DFT results

compound & symmetry & functional & result \\
\hline
orthorhombic Cs1 Cu1 Te4 & Cmcm & GGA-PBE & unit cell volume 864.2 Å³; number of formula units Z 4; volume per atom 36.01 Å³ \\
orthorhombic Al1 Ga1 Sb2 & C222 & SevenNet-0 (machine-learned potential) & unit cell volume 576.5 Å³; number of atoms in the cell 24 \\
rhombohedral In3 Te4 & R-3m & DFT-LDA & unit cell volume (hexagonal axes) 620.8 Å³; number of formula units Z 3; volume per atom 29.56 Å³ \\
orthorhombic C4H6N2S2Sn & Pmmn & r²SCAN+rVV10+SOC & unit cell volume (Z = 2) 403.9 Å³ \\
hexagonal As2 Ni6 P1 & P-6 & MACE-MPA-0 (machine-learned potential) & unit cell volume (9 atoms) 109.7 Å³; volume per atom 12.19 Å³ \\
monoclinic Ge4 N18 Ti11 & C2/m & r²SCAN & unit cell volume (Z = 2) 709.5 Å³ \\
trigonal Mg2 P2 Sr1 & P-3m1 & r²SCAN & unit cell volume (5 atoms) 116.1 Å³; volume per atom 23.22 Å³ \\
cubic distrontium silicide & - & HSE & unit cell volume (12 atoms) 444.0 Å³ \\
Rh4NiAgAl6 & C2/m & r²SCAN & unit cell volume 323.1 Å³; number of formula units Z 2 \\
orthorhombic Nb4 Pt1 & Fmmm & r²SCAN & unit cell volume 347.7 Å³; number of atoms in the cell 20 \\
rhombohedral Al5 As2 P2 Sb1 & R3m & GFN1-xTB (tight binding) & unit cell volume (hexagonal axes) 664.4 Å³; number of formula units Z 3 \\
orthorhombic Ge1 Mg5 O8 Zn1 & Immm & SCAN+rVV10 & unit cell volume 292.7 Å³; number of formula units Z 2 \\